DFT results

Formula & Symmetry & Method & Result \\
\hline
ZrNiPt$_{2}$ & #123 & r2SCAN meta-GGA & second-order elastic constant C$_{11}$ 327 GPa; second-order elastic constant C$_{12}$ 169 GPa; second-order elastic constant C$_{13}$ 168 GPa; second-order elastic constant C$_{33}$ 338 GPa; second-order elastic constant C$_{44}$ 113 GPa; second-order elastic constant C$_{66}$ 131 GPa \\
Cs4Th2(P2S6)3 & P-1 & r²SCAN+rVV10 & second-order elastic constant C$_{45}$ -1.5 GPa; second-order elastic constant C$_{46}$ -0.9 GPa; second-order elastic constant C$_{56}$ -1.0 GPa \\
BaB2S4 & Cc & r2SCAN meta-GGA & second-order elastic constant C$_{46}$ -3.1 GPa \\
Ba$_{2}$LaMnTe$_{5}$ & #36 & r²SCAN+rVV10 & second-order elastic constant C$_{44}$ 13.0 GPa; second-order elastic constant C$_{55}$ 28.1 GPa; second-order elastic constant C$_{66}$ 15.0 GPa \\
C4H12BN & P-1 & r²SCAN+rVV10 & second-order elastic constant C$_{45}$ -0.3 GPa; second-order elastic constant C$_{46}$ -1.5 GPa; second-order elastic constant C$_{56}$ 1.0 GPa \\
YCo4Al & P-6m2 & r2SCAN meta-GGA & second-order elastic constant C$_{11}$ 201 GPa; second-order elastic constant C$_{12}$ 101 GPa; second-order elastic constant C$_{13}$ 90.6 GPa; second-order elastic constant C$_{33}$ 255 GPa; second-order elastic constant C$_{44}$ 69.5 GPa \\
InAlSb2 & I-42d & r²SCAN+rVV10 & second-order elastic constant C$_{11}$ 76.3 GPa; second-order elastic constant C$_{12}$ 39.4 GPa; second-order elastic constant C$_{13}$ 39.6 GPa; second-order elastic constant C$_{33}$ 76.3 GPa; second-order elastic constant C$_{44}$ 35.3 GPa; second-order elastic constant C$_{66}$ 35.3 GPa \\
BaSrFeO4 & Cmcm & r²SCAN+U & second-order elastic constant C$_{44}$ 48.7 GPa; second-order elastic constant C$_{55}$ 56.9 GPa; second-order elastic constant C$_{66}$ 48.3 GPa \\
CaGe$_{2}$NbO$_{7}$ & #5 & r2SCAN meta-GGA & second-order elastic constant C$_{44}$ 40.9 GPa; second-order elastic constant C$_{55}$ 74.2 GPa; second-order elastic constant C$_{66}$ 55.1 GPa; second-order elastic constant C$_{15}$ -9.7 GPa; second-order elastic constant C$_{25}$ 37.5 GPa; second-order elastic constant C$_{35}$ 14.8 GPa \\
Mg$_{8}$Pd$_{2}$In & #12 & r2SCAN meta-GGA & second-order elastic constant C$_{44}$ 39.0 GPa; second-order elastic constant C$_{55}$ 16.2 GPa; second-order elastic constant C$_{66}$ 35.2 GPa; second-order elastic constant C$_{15}$ -5.3 GPa; second-order elastic constant C$_{25}$ 5.9 GPa; second-order elastic constant C$_{35}$ -0.4 GPa \\
CaPtGa$_{5}$ & #123 & r2SCAN meta-GGA & second-order elastic constant C$_{11}$ 154 GPa; second-order elastic constant C$_{12}$ 23.6 GPa; second-order elastic constant C$_{13}$ 49.2 GPa; second-order elastic constant C$_{33}$ 133 GPa; second-order elastic constant C$_{44}$ 36.1 GPa; second-order elastic constant C$_{66}$ 27.5 GPa \\
HfNbC & Pmn21 & r2SCAN meta-GGA & second-order elastic constant C$_{44}$ 157 GPa; second-order elastic constant C$_{55}$ 126 GPa; second-order elastic constant C$_{66}$ 132 GPa \\
MoRh6Zn & P4/mmm & r2SCAN meta-GGA & second-order elastic constant C$_{11}$ 385 GPa; second-order elastic constant C$_{12}$ 188 GPa; second-order elastic constant C$_{13}$ 200 GPa; second-order elastic constant C$_{33}$ 357 GPa; second-order elastic constant C$_{44}$ 154 GPa; second-order elastic constant C$_{66}$ 173 GPa \\
CuC$_{4}$ONH$_{7}$Cl & #12 & r²SCAN+rVV10 & second-order elastic constant C$_{46}$ 3.5 GPa \\
C$_{13}$H$_{9}$N$_{3}$O$_{2}$ & #4 & r²SCAN+rVV10 & second-order elastic constant C$_{44}$ 7.1 GPa; second-order elastic constant C$_{55}$ 9.6 GPa; second-order elastic constant C$_{66}$ 6.0 GPa; second-order elastic constant C$_{15}$ 0.2 GPa; second-order elastic constant C$_{25}$ 1.4 GPa; second-order elastic constant C$_{35}$ 2.9 GPa \\
Ba$_{3}$LaTa$_{2}$O$_{9}$ & #164 & r2SCAN meta-GGA & second-order elastic constant C$_{11}$ 230 GPa; second-order elastic constant C$_{12}$ 94.7 GPa; second-order elastic constant C$_{13}$ 108 GPa; second-order elastic constant C$_{33}$ 159 GPa; second-order elastic constant C$_{44}$ 79.7 GPa; second-order elastic constant C$_{14}$ -22.3 GPa \\